selenium dioxide (I4<sub>1</sub>/amd, #141); BEEF-vdW; cell volume 163.2 Å³; number of atoms in the cell 12; volume per atom 13.60 Å³
In<sub>3</sub>SbAs<sub>2</sub> (P3m1, #156); DFT-PBEsol; unit cell volume (Z = 1) 182.1 Å³
SrCaPd<sub>2</sub>P<sub>2</sub> (Pmm2, #25); DFT-PBEsol; unit-cell volume (6 atoms) 122.6 Å³
KNb2O5 (P21/m); DFT-r2SCAN; unit-cell volume 251.8 Å³; number of formula units Z 2
V2MoRu (P4/mmm); DFT-r2SCAN; unit cell volume 55.08 Å³; number of atoms in the cell 4
In<sub>2</sub>AlN<sub>2</sub> (P-4, #81); DFT-r2SCAN; unit cell volume 1231 Å³; number of formula units Z 16; volume per atom 15.39 Å³
RbKAs<sub>2</sub>O<sub>6</sub> (C2/c, #15); DFT-r2SCAN; unit cell volume 674.4 Å³; number of formula units Z 4
TiNiSi<sub>4</sub> (R-3m, #166); DFT-PBEsol; volume of the conventional unit cell (hexagonal axes) 260.1 Å³; number of atoms in the cell 18
Sc<sub>4</sub>CuAg<sub>3</sub> (Im-3m, #229); DFT-PBE; unit cell volume (Z = 2) 314.1 Å³
Ta<sub>3</sub>Mo<sub>3</sub>CN<sub>5</sub> (P2, #3); DFT-r2SCAN; cell volume 125.8 Å³; number of formula units Z 1
SrIn (C2/m, #12); DFT-PBEsol; unit cell volume (Z = 4) 280.7 Å³; volume per atom 35.09 Å³
SnGeSi<sub>14</sub> (Amm2, #38); GFN1-xTB (tight binding); conventional cell volume 723.6 Å³; number of formula units Z 2
InBiFe2O6 (R3); CHGNet 0.3.0 (machine-learned potential); unit cell volume (hexagonal axes, 30 atoms) 369.1 Å³
Y2C (P-3m1); r2SCAN+D3(BJ)-ATM; unit cell volume 69.15 Å³; number of atoms in the cell 3
Cs<sub>2</sub>RbCoO<sub>6</sub> (Fm-3m, #225); DFT (LDA) (remark: doubtful: the run may have ended in a false, metastable or unconverged electronic or spin state); unit cell volume 692.8 Å³; number of formula units Z 4
ThCoGe (Cmcm); DFT-r2SCAN; unit-cell volume (Z = 4) 239.3 Å³; volume per atom 19.94 Å³